Calculated properties

- eta-Ti₄Ni₂N: DFT (r2SCAN) (remark: metallic, and in good metals electrons carry most of the heat) Pugh ratio (K/G) 2.02, longitudinal speed of sound 7.33 km/s, transverse sound velocity 4.00 km/s, average speed of sound 4.46 km/s, Debye temperature TD 569 K, glass limit of κ_lat 1.6 W/m-K